Simulation summary

rhombohedral KZn₄SnAs₂ (R3̄m) by DFT (r2SCAN) → atomic volume 23 Å³ per atom
orthorhombic Li₃OsO₄ (Cmmm) by DFT (r2SCAN) → smallest principal plasma frequency ħω_p 1.27 eV, flat-surface solar absorptance 72 %
zinc-blende GaP (F-43m), -1% biaxial strain in the (111) plane by DFT (PBEsol) → cell length a 5.410 Å, D_calc 4.225 g cm⁻³, mean NN distance 2.340 Å, min. Ga–1NN distance 2.340 Å, largest Ga–ligand distance in the first coordination shell 2.352 Å, lattice strain perpendicular to the (111) planes 0.433 % [experiment: unstrained GaP (F-43m): a = 5.44 Å (300 K), density = 4.13 g/cm³ (theoretical density)]
berndtite (stannic sulfide) (P3̄m1), +5.4% shear strain between [1-100] and [0001] by PBE+D3(BJ) → mean NN distance 2.574 Å, min. S–1NN distance 2.574 Å, largest S–ligand distance in the first coordination shell 2.591 Å